| Formula | Space group | Method | Result |
|---|---|---|---|
| ScInN₂ | P3m1 | DFT-PBEsol | directionally averaged long-wavelength refractive index 2.629 |
| Si₂P₂O | Cmc2₁ | DFT-PBEsol | directionally averaged long-wavelength refractive index 2.824 |
| BGa₂AlN₄ | P-42m | DFT-PBEsol | directionally averaged long-wavelength refractive index 2.345; birefringence n_∥ − n_⊥ relative to the optic axis 0.030 |
| LuYO₃ | P3m1 | DFT-PBEsol | directionally averaged long-wavelength refractive index 2.137; birefringence n_∥ − n_⊥ relative to the optic axis -0.038 |
| half-Heusler TaFeSb | - | DFT-PBEsol | directionally averaged long-wavelength refractive index 4.582; birefringence n_∥ − n_⊥ relative to the optic axis 0.000 |
| Rb2PdC2 | P-3m1 | DFT-PBEsol | directionally averaged long-wavelength refractive index 2.329 |